Simulation summary

[hybrid DFT (HSE06)] cubic Mn₅GaS₈ [F4̄3m]: calculated E_g (one spin channel) = 1.34 eV
[hybrid DFT (HSE06)] trigonal MnRhIrO₆ [P3̄1c]: calculated E_g (one spin channel) = 3.80 eV
[hybrid DFT (HSE06)] orthorhombic Ca₂Co(CN)₂ [Ibam]: calculated E_g (one spin channel) = 1.13 eV